{"formula": "Al2GeO5", "sg": "Pnnm", "case": "electrons", "xc": "r2SCAN with spin–orbit coupling", "thermoelectric power at 900 K and a carrier density of 1e+18 cm⁻³ [μV/K]": -526, "thermoelectric power at 900 K and a carrier density of 1e+19 cm⁻³ [μV/K]": -330, "thermoelectric power at 900 K and a carrier density of 1e+20 cm⁻³ [μV/K]": -150}
{"formula": "CdBaGe", "sg": "P63/mmc, hexagonal", "case": "p-type conduction", "xc": "r2SCAN with spin–orbit coupling", "remark": "The undoped crystal's own electrons and holes change the coefficient by 10 μV/K or more up to 10²⁰ per cm³ at 300 K, up to 10²⁰ at 600 K and up to 10²⁰ at 900 K, and the second set's often at heavier doping and lower temperature too. Those values, of which some even have their sign reversed, hang on the overlap, and on giving electrons and holes the same relaxation time. r2SCAN can close a real gap. HSE06 gives these bands no gap", "thermoelectric power at 900 K and a carrier density of 1e+19 cm⁻³ [μV/K]": 0, "thermoelectric power at 900 K and a carrier density of 1e+20 cm⁻³ [μV/K]": 16, "thermoelectric power at 900 K and a carrier density of 1e+21 cm⁻³ [μV/K]": 55}